| compound | symmetry | method | E_form [eV/atom] |
|---|---|---|---|
| beta-europium orthosilicate | - | r²SCAN | -3.23 |
| monoclinic CsLiSO₃·2H₂O | Cm | r²SCAN | -1.48 |
| tetragonal TiAg₂Al | P4mm | DFT-LDA | -0.18 |
| rhombohedral ZrVC₂ | R3m | GGA-PBEsol | 0.03 |